DFT results

compound & space group & system & method & remark & result \\
\hline
Ti3Mo5 & P4/mmm & on the lattice of Ti3Co5 & PET-OMat-S (machine-learned potential) & - & G$_H$ 93.71 GPa; VRH-averaged elastic modulus E 263.1 GPa; elastic modulus C$_{11}$ 613.4 GPa; elastic modulus C$_{12}$ 354.4 GPa; elastic modulus C$_{13}$ 377.2 GPa; elastic modulus C$_{33}$ 659.8 GPa \\
orthorhombic V$_2$Pd & Fmmm, No. 69 & - & PET-MAD-S 1.6 (machine-learned potential) & doubtful: it relaxed to a cell whose proportions differ from the given one's by over 8% & G$_H$ 50.56 GPa; VRH-averaged elastic modulus E 138.4 GPa; Voigt-Reuss-Hill Poisson ratio ν$_{VRH}$ 0.369; polycrystalline P-wave velocity 5.381 km/s; transverse acoustic velocity v$_T$ in polycrystalline form 2.454 km/s; Debye characteristic temperature from elastic data 343.9 K \\
CdHg4Se4Te & Imm2 & - & PET-OMat-S (machine-learned potential) & - & G$_H$ 14.28 GPa; VRH-averaged elastic modulus E 38.25 GPa; Voigt-Reuss-Hill Poisson ratio ν$_{VRH}$ 0.339; polycrystalline P-wave velocity 2.879 km/s; transverse acoustic velocity v$_T$ in polycrystalline form 1.421 km/s; Debye characteristic temperature from elastic data 149.8 K \\
hexagonal ordered Si$_{0.5}$Sn$_{0.5}$ & P6$_3$mc, No. 186 & - & DFT-r2SCAN & - & G$_H$ 42.05 GPa; VRH-averaged elastic modulus E 103.3 GPa; elastic modulus C$_{11}$ 124.3 GPa; elastic modulus C$_{12}$ 38.45 GPa; elastic modulus C$_{13}$ 27.38 GPa \\